DFT results

According to revTPSS, rock-salt CaS [Fm-3m] has a volume of the conventional unit cell (8 atoms) of 184.7 Å³. According to r2SCAN+U, Fe1 O6 Os1 Ra1 [P312] has a volume of the conventional unit cell of 138.2 Å³, a number of formula units Z of 1 and a volume per atom of 15.36 Å³. According to r2SCAN+rVV10, Sc1 Zr3 [Pm-3m] has a volume of the conventional unit cell (4 atoms) of 92.68 Å³. According to r2SCAN+rVV10, pyrite-type SnO2 has a volume of the conventional unit cell of 131.8 Å³ and a number of formula units Z of 4. At the r²SCAN level, SrN [C2/m] shows a volume of the conventional unit cell of 341.9 Å³ and a number of formula units Z of 8. According to r2SCAN+U, Ni1 O3 V1 [P-1] has a volume of the conventional unit cell of 196.6 Å³, a number of atoms in the cell of 20 and a volume per atom of 9.830 Å³. At the SevenNet-l3i5 (machine-learned potential) level, Al1 Ba2 O6 Ta1 [Fm-3m] shows a volume of the conventional unit cell of 522.9 Å³ and a number of formula units Z of 4. According to r2SCAN+rVV10, S1 Te1 W1 [Aem2] has a volume of the conventional unit cell of 262.3 Å³ and a number of atoms in the cell of 12. At the BEEF-vdW level, InGa3P3Sb [Pm] shows a volume of the conventional unit cell of 198.0 Å³ and a number of atoms in the cell of 8. At the PET-OMat-S (machine-learned potential) level, Se4 Ti3 [C2/m] shows a volume of the conventional unit cell of 277.7 Å³ and a number of formula units Z of 2. According to PET-OMat-S (machine-learned potential), Au1 In1 Mn2 [P4/mmm] has a volume of the conventional unit cell (Z = 1) of 69.40 Å³. According to PBEsol, NaMnSb [P4/nmm] has a volume of the conventional unit cell (Z = 2) of 147.9 Å³. At the PBEsol level, C1 Ge1 Pb2 [P-4m2] shows a volume of the conventional unit cell of 196.6 Å³ and a number of formula units Z of 2. According to PBEsol, CsSiS3 [P-1] has a volume of the conventional unit cell (Z = 2) of 273.9 Å³. At the rev-vdW-DF2 level, Br1 F1 I1 Tl1 [P21/m] shows a volume of the conventional unit cell (8 atoms) of 247.7 Å³. According to PET-OMAD-S+D3(BJ) (machine-learned potential), La4LuSc3O12 [P-1] has a volume of the conventional unit cell of 267.4 Å³ and a number of formula units Z of 1.